Calculated properties

formula; space group; method; remark; result
Ca-Sn compound Ca2Sn; Pnma; PBEsol; doubtful: it relaxed to a cell whose proportions differ from the given one's by over 8%; cell volume V (Z = 4) 359.9 Å³
Zr-Ta-Au compound ZrTa5Au2; P-4m2; PET-MAD-S 1.6 (machine-learned potential); -; unit cell volume (8 atoms) 145.1 Å³
cobalt platinum nickel silicide CoPt2NiSi4; Pm; PBEsol; -; "unit cell volume 105.6 Å³; number of atoms in the cell 8; volume per atom 13.21 Å³"
Ca2Cu2PAs; P-6m2; PBEsol; -; "volume of the conventional unit cell 111.5 Å³; number of formula units Z 1"
magnesium mercury cobalt telluride MgHg2CoTe4; I-42m; r2SCAN+rVV10; -; "unit cell volume (16 atoms) 513.1 Å³; volume per atom 32.07 Å³"
Rb2CuAgHfTe4; C222; PET-OMat-S (machine-learned potential); -; "unit cell volume (18 atoms) 622.8 Å³; volume per atom 34.60 Å³"
Ge2TiF8; C2/m; LDA; doubtful: it relaxed to a cell whose proportions differ from the given one's by over 8%; "cell volume 289.1 Å³; number of formula units Z 2; volume per atom 13.14 Å³"
barium lanthanum iridium germanide BaLaIr2Ge6; Amm2; HSE06; -; volume of the conventional unit cell (20 atoms) 407.4 Å³
SiGe3; P3m1; Tersoff (force field); -; "cell volume 175.5 Å³; number of atoms in the cell 8"
sodium tin phosphide NaSnP; P63mc; PBE; -; "unit cell volume 157.2 Å³; number of atoms in the cell 6; volume per atom 26.21 Å³"
silver thallium aluminum selenide AgTl4AlSe8; P-42m; CAM-B3LYP; -; "unit-cell volume 426.3 Å³; number of formula units Z 1"
Pb2AlNbO6; Fm-3m; BEEF-vdW; -; cell volume V (40 atoms) 499.3 Å³
ScHf2Ru9; R-3m; MACE-MPA-0 (machine-learned potential); -; "volume of the conventional unit cell (hexagonal axes) 585.3 Å³; number of formula units Z 3"
yttrium carbide Y3C; R-3m; r2SCAN+SOC; -; "unit cell volume (hexagonal axes) 309.1 Å³; number of atoms in the cell 12; volume per atom 25.76 Å³"
vulcanite CuTe; -; HSEsol; -; "volume of the unit cell 88.76 Å³; number of formula units Z 2"
Cu3(SeO3)2Cl2; P-1; r2SCAN+U; -; "unit-cell volume (Z = 2) 408.2 Å³; volume per atom 15.70 Å³"